WC gives NiPt₇ [Fm3̄m, cubic] (remark: doubtful) a magnetic moment of 0.2 μB per atom.

HSE06+SOC predicts that BeK₄As₂ [R3̄m, rhombohedral] has a undoped conductivity over relaxation time (900 K) of 0.00093 ×10¹⁸ per Ω m s.

HSE06 gives FrAgCu2Cl4 [I222] a computed band gap of 3.6 eV.

HSE12 gives the (110) CaSr₂ surface [I4/mmm, tetragonal] (14.5 Å film) a computed band gap of 0.0 eV.

r2SCAN+rVV10 gives Bi₂AuSb₂ [C2/m, monoclinic] a permittivity at 633 nm (ε1) of -36 and a permittivity at 633 nm (ε2) of 13.

r2SCAN gives Cd₃NaRbO₄ [Cm, monoclinic] a formation energy of -1.3 eV per atom.

r2SCAN+rVV10 predicts that In2BiTe [Cmcm] has a states at the Fermi level of 0.27 per eV per atom.

r2SCAN+rVV10 predicts that Ca₅Po₄Se [Immm, orthorhombic] has a formation energy of -1.7 eV per atom.

r2SCAN+rVV10 gives Th₂NaCs₃S₆ [C2/m, monoclinic] an energy above hull of 0.0 meV/atom, a cohesive energy of 4.84 eV/atom, a density of 4.80 g/cm³ and a formation energy with spin-orbit coupling of -1.957 eV/atom.

r2SCAN+rVV10 predicts that WB₂ (0001) on top of monoclinic MoO₂ (010) has a work of separation of 3.43 J/m², a shortest distance across of 1.96 Å and a contact potential of -1.23 eV.

r2SCAN+rVV10 predicts that Cs4TlSbCl12 [I41/amd] has an elastic constant (C11) of 21.5 GPa, an elastic constant (C12) of 10.9 GPa, an elastic constant (C13) of 11.2 GPa, an elastic constant (C33) of 23.6 GPa, an elastic constant (C44) of 10.4 GPa and an elastic constant (C66) of 10.4 GPa.

r2SCAN+U gives hexagonal rubidium hexafluoromanganate(IV) (at 300 K) a cubic forces at classical thermal displacements percent of harmonic of 20, a four phonon percent of heat carrying phonons scattering of 26 and a tunnelling percent of conductivity of 24.

r2SCAN+U predicts that TiV3O8 [P1] has a largest atomic moment of 0.81 μB, a magnetisation of 0.25 T and a lead of parallel spins over the best other order of 1 meV per magnetic atom.

r2SCAN+rVV10 gives BiAuMg [F4̄3m, cubic] a states at the Fermi level per eV per atom of its element (Au 5d) of 0.053, a states at the Fermi level per eV per atom of its element (Bi 6s) of 0.028 and a states at the Fermi level per eV per atom of its element (Bi 6p) of 0.21.

r2SCAN+U+rVV10 gives manganese dioxide [Pbcn, orthorhombic] a density of 5.32 g/cm³. When MnO2 (rutile, P42/mnm) is measured, the density is 5.026 g/cm³.

PBEsol on HSE06 bands+SOC predicts that free carriers (electrons) in alpha-tin monoselenide has a drift mobility at 300 K of 360 cm²/(V s), a weighted mobility at 300 K of 88 cm²/(V s), a diffusion coefficient at 300 K of 9.3 cm²/s, a momentum relaxation time at 300 K of 45 fs, an acoustic branches share of resistance to nearest 5 percent of 5 and a conductivity mass at 300 K of 0.22 m_e.